DFT results

Q: What does r²SCAN + SOC give for p-type carriers in Sb2 Sn2 Te5 (P-3m1, No. 164) (remark: The undoped crystal's own electrons and holes change the coefficient by 10 μV/K or more up to 10¹⁸ per cm³ at 300 K, up to 10¹⁹ at 600 K and up to 10²⁰ at 900 K, and the second set's often at heavier doping and lower temperature too. Those values hang on the gap, and on giving electrons and holes the same relaxation time. r2SCAN usually makes a gap too narrow. HSE06 gives these bands a gap of 0.15 eV)?
A: The thermopower S with 1e+18 carriers/cm³ at 600 K is 173 μV/K, the thermopower S with 1e+19 carriers/cm³ at 600 K is 247 μV/K and the thermopower S with 1e+20 carriers/cm³ at 600 K is 199 μV/K.

Q: What does r²SCAN + SOC give for p-type carriers in Ba2 Ca2 P2 Se1 (I4/mmm, No. 139) (remark: The undoped crystal's own electrons and holes change the coefficient by 10 μV/K or more up to 10¹⁸ per cm³ at 600 K and up to 10¹⁹ at 900 K, and the second set's often at heavier doping and lower temperature too. Those values, of which some even have their sign reversed, hang on the gap, and on giving electrons and holes the same relaxation time. r2SCAN usually makes a gap too narrow. HSE06 gives these bands a gap of 1.00 eV)?
A: The thermopower S with 1e+18 carriers/cm³ at 600 K is 587 μV/K, the thermopower S with 1e+19 carriers/cm³ at 600 K is 419 μV/K, the thermopower S with 1e+20 carriers/cm³ at 600 K is 224 μV/K and the thermopower S with 1e+21 carriers/cm³ at 600 K is 75 μV/K.